DFT results

With r2SCAN+SOC, we obtain for Mg₂ScCu [F4̄3m] a conventional cell volume (Z = 4) of 296.5 Å³.

Calculations on Te2Se [P63mc] with rev-vdW-DF2 yield a conventional cell volume of 179.8 Å³, a number of atoms in the cell of 6 and a volume per atom of 29.97 Å³.

With r2SCAN, we obtain for Cs₂Pb₂(CO₃)₃ [I2₁3] a conventional cell volume (64 atoms) of 1044 Å³ and a volume per atom of 16.31 Å³.

With PBE+D3(BJ), we obtain for lithium [P6₃/mmc] a conventional cell volume of 36.64 Å³ and a number of atoms in the cell of 2.

With PBEsol, we obtain for Cu2CdGeTe4 [I-42m] a conventional cell volume of 449.6 Å³ and a number of atoms in the cell of 16.

With PBEsol, we obtain for beta-nickel(II) sulfide a conventional cell volume (hexagonal axes, Z = 9) of 237.4 Å³.

With MACE-MPA-0 (machine-learned potential), we obtain for Hg₂STe [R3m] a conventional cell volume (hexagonal axes) of 386.9 Å³, a number of formula units Z of 3 and a volume per atom of 32.24 Å³.

With r2SCAN, we obtain for BaCdO2 [P4/mmm] a conventional cell volume (4 atoms) of 70.36 Å³.

Calculations on Sr3Cu2Sn2 [Immm] with PBEsol yield a conventional cell volume of 403.5 Å³ and a number of formula units Z of 2.

Calculations on SrNbIr [P4/nmm] with PET-OMat-S (machine-learned potential) yield a conventional cell volume of 155.9 Å³ and a number of atoms in the cell of 6.

With r2SCAN, we obtain for AgLuS₂ [P2₁/c] a conventional cell volume (Z = 4) of 344.8 Å³ and a volume per atom of 21.55 Å³.

With PBE, we obtain for FeMn₂CSi [P4/mmm] a conventional cell volume (Z = 1) of 51.88 Å³.

Calculations on Co4Pd3 [I4/mmm] with r2SCAN yield a conventional cell volume of 177.5 Å³, a number of formula units Z of 2 and a volume per atom of 12.68 Å³.

Calculations on Zn8Ge8BiSb15 [C2] with HSEsol yield a conventional cell volume of 1784 Å³ and a number of formula units Z of 2.

With PBEsol, we obtain for ZrWC [Ima2] a conventional cell volume (Z = 4) of 156.7 Å³.

With r2SCAN-L, we obtain for α-copper gallium oxide a conventional cell volume (hexagonal axes) of 132.9 Å³ and a number of formula units Z of 3.